Ba3Ca3S5 (space group No. 8), SL with (m, n) = (1, 1) | PBEsol | density of electronic states g(E) within roughly 0.4 eV on either side of the Fermi level 0.419 states/eV per atom
Au4In3Sn2Sb (space group No. 156), neutral vacancy on the Sn sublattice (4-fold site), 30-atom host supercell | optB88-vdW | density of electronic states g(E) within roughly 0.4 eV on either side of the Fermi level 0.392 states/eV per atom
Ti2ZrMoSe8 (space group C2/m), +3% biaxial strain in the (100) plane | r2SCAN | density of electronic states g(E) within roughly 0.4 eV on either side of the Fermi level 0.316 states/eV per atom | near-E_F spin polarization 63.53 % | largest on-site spin moment 1.719 Bohr magnetons
HfZrTi2Ge2 (space group No. 99), SL with (m, n) = (1, 1) | WC | density of electronic states g(E) within roughly 0.4 eV on either side of the Fermi level 0.803 states/eV per atom
Ba3WN3 (space group No. 63) | MS-B86bl | density of electronic states g(E) within roughly 0.4 eV on either side of the Fermi level 0.370 states/eV per atom
AgIn8Bi2 (space group C2/m), -2.4% biaxial strain in the (100) plane | vdW-DF-cx | density of electronic states g(E) within roughly 0.4 eV on either side of the Fermi level 0.453 states/eV per atom
InGaNAs (space group Pmm2) | optPBE-vdW | density of electronic states g(E) within roughly 0.4 eV on either side of the Fermi level 0.177 states/eV per atom
Sn4S5Se2Te (space group No. 156), -2.25% [11-20] uniaxial strain, lateral dimensions fixed | HSE06+D3(BJ) | density of electronic states g(E) within roughly 0.4 eV on either side of the Fermi level 0.101 states/eV per atom
Mg2Si (space group Pnma), Sn substituting for Si, 1 in 16 | r2SCAN | density of electronic states g(E) within roughly 0.4 eV on either side of the Fermi level 0.174 states/eV per atom
PuIn3 (space group P4/mmm), +2.4% biaxial strain in the (001) plane, other dimensions held | HSE06 (remark: not the ground state) | density of electronic states g(E) within roughly 0.4 eV on either side of the Fermi level 0.428 states/eV per atom
Ta2Mo9 (space group No. 2), substitutional Hf impurity at the Ta site, substitution level 1/6 | r2SCAN | density of electronic states g(E) within roughly 0.4 eV on either side of the Fermi level 0.474 states/eV per atom
Cr3Mo3Sn2 (space group No. 148) | r2SCAN | density of electronic states g(E) within roughly 0.4 eV on either side of the Fermi level 0.767 states/eV per atom
ScSb (space group P63/mmc), neutral Sb interstitial, 32-atom cell | HSE06 | density of electronic states g(E) within roughly 0.4 eV on either side of the Fermi level 0.214 states/eV per atom
MoN (space group No. 156), substitutional Ti impurity at the Mo site, substitution level 1/18 | r2SCAN | density of electronic states g(E) within roughly 0.4 eV on either side of the Fermi level 0.516 states/eV per atom
CaCu2In (space group No. 51), neutral vacancy on the Ca sublattice, 32-atom host supercell | r2SCAN | density of electronic states g(E) within roughly 0.4 eV on either side of the Fermi level 0.391 states/eV per atom
Y4Sb3 (space group I-43d), Bi substituting for Sb, 1 in 12 | OFR2 | density of electronic states g(E) within roughly 0.4 eV on either side of the Fermi level 0.918 states/eV per atom
Y2Zn2In (space group No. 127) | PBEsol | density of electronic states g(E) within roughly 0.4 eV on either side of the Fermi level 0.764 states/eV per atom
Pd8B3C (space group No. 89), lattice parameters set to Co8B3C values | PBEsol | density of electronic states g(E) within roughly 0.4 eV on either side of the Fermi level 0.309 states/eV per atom
Ba3Fe2O5Te (space group P4/mmm), neutral Fe vacancy, 33-atom cell | r2SCAN (remark: not the ground state) | density of electronic states g(E) within roughly 0.4 eV on either side of the Fermi level 0.222 states/eV per atom | near-E_F spin polarization -14.73 % | net spin magnetisation per cell 23.39 Bohr magnetons | largest on-site spin moment 3.840 Bohr magnetons
Ca3PdGa3Ge2 (space group No. 157) | r2SCAN+SOC | density of electronic states g(E) within roughly 0.4 eV on either side of the Fermi level 0.330 states/eV per atom
Nb2W2S7Te (space group No. 156), neutral S-on-W antisite defect (site 2 of 2), 36-atom host supercell | LDA (remark: doubtful: the cells may differ in a second way, such as a distortion that only some of them made, so their differences needn't come from the stated change) | density of electronic states g(E) within roughly 0.4 eV on either side of the Fermi level 0.390 states/eV per atom
Mg2Pb (space group No. 225), substitutional Ag impurity at the Mg site, substitution level 1/16 | optB88-vdW | density of electronic states g(E) within roughly 0.4 eV on either side of the Fermi level 0.184 states/eV per atom
Sr2RhAuN (space group No. 123) | HISS+SOC | density of electronic states g(E) within roughly 0.4 eV on either side of the Fermi level 0.329 states/eV per atom
Ti5V3C4 (space group Cm), neutral Ti vacancy (site 4 of 5), 36-atom cell | HSE06 | density of electronic states g(E) within roughly 0.4 eV on either side of the Fermi level 0.468 states/eV per atom